First-principles data

ordered Sr₀.₅Ca₀.₅Mg₂InO (P4/mmm), superlattice, 1/1 stacking by OFR2 (remark: doubtful: it includes the strain energy of another functional's geometry) → ΔEf -1.1 eV per atom
ordered Mg₀.₈Zn₀.₂Se (R3m) by r²SCAN+rVV10 → square root of the per-axis mean-square displacement (MSD) of Mg at 298 K 0.124 angstrom, square root of the per-axis mean-square displacement (MSD) of Zn at 298 K 0.123 angstrom, square root of the per-axis mean-square displacement (MSD) of Se at 298 K 0.113 angstrom
FeGe₂F₆ (C2/c) by r²SCAN+U+rVV10 → relative change in magnetic moment per unit volumetric strain, (dM/M)/(dV/V) -0.04, bulk modulus B 16.5 GPa
CaCuO2 (Cmmm) by r²SCAN → r.m.s. amplitude of vibration of oxygen parallel to the a axis at 298 K 0.074 angstrom, u_rms(O) along b at 298 K 0.080 angstrom, r.m.s. amplitude of thermal vibration of O along the c-axis at T = 298 K 0.110 angstrom
Sr₃Pd₇Cu₂ (R3̄m) by r²SCAN → V/N 19 Å³ per atom
TiIrGe (P6̄m2), under uniaxial strain of -1.5% in the [0001] direction by HSE (remark: without LO-TO splitting) → highest optical phonon frequency at Γ 267 cm⁻¹
Ba2EuSbO6 (Fm-3m) by r²SCAN0 → magnetic moment 0.6 μ_B/atom
C₃₄H₃₀N₄O₁₂ (P1̄) by r²SCAN+rVV10 → CBM effective mass 8.60 m₀
Mg2Ge2PSbAs2 (C2) by r²SCAN → calculated bandgap 1.1 eV
Rb₄PdSi₂O₇ (P1̄) by r²SCAN → mean Rb Bader volume 26.4 Å³, mean Pd Bader volume 22.3 Å³, mean Si Bader volume 2.9 Å³, mean O Bader volume 17.5 Å³
ZrCu₄Ge₂ (P4₂/mnm) by r²SCAN → plasma energy 3.86 eV, root-mean-square Fermi velocity 4.84 ×10⁵ m/s, product of resistivity and mean free path 17.2 ×10⁻¹⁶ Ω m², ħω_p,min 3.76 eV, maximum Drude plasma frequency 4.06 eV, ρλ product along the best axis 16.5 ×10⁻¹⁶ Ω m²
antifluorite K₂PtCl₆ (Fm3̄m) by r²SCAN+rVV10 → energy above the hull (EAH) 0.0 meV atom⁻¹, cohesive energy per atom 3.28 eV per atom, mass density 3.58 g/cc, E_form (SOC) -1.525 eV per atom [experimental value: density = 3.499 g/cm³, formation enthalpy = -1.442 eV/atom (cubic)]
C₁₁H₁₈BNO₅ (P2₁) by r²SCAN+rVV10 → occupation n_2p per O atom 4.9, centroid of the occupied O 2p PDOS (E_VBM = 0) -3.49 eV, occupation n_2p per N atom 3.6, centroid of the occupied N 2p PDOS (E_VBM = 0) -7.12 eV
Pd₆ZnAs (P4/mmm) by r²SCAN → plasma energy 3.90 eV, root-mean-square Fermi velocity 3.58 ×10⁵ m/s, product of resistivity and mean free path 13.6 ×10⁻¹⁶ Ω m², ħω_p,min 3.84 eV, maximum Drude plasma frequency 4.01 eV, ρλ product along the best axis 12.8 ×10⁻¹⁶ Ω m²
Hf2V3Mo2 (R-3m) by r²SCAN → V/N 16 Å³ per atom
luzonite-type In₀.₂₅Ga₀.₇₅As, In-site vacancy (V_In) by r²SCAN+rVV10 with HSE06 band edges (remark: further charges may be stable) → no-phonon line energy for electron trapping by the defect in charge state -1 0.56 eV, relaxation energy E_rel (electron capture, initial charge -1) 0.20 eV, average vibrational quantum for electron capture by a centre of charge -1 16 meV, lower bound on the HR factor for electron capture at charge -1 12.2, classical electron capture barrier for charge state -1 0.17 eV, PL peak position for radiative electron capture by the -1 charge state 0.36 eV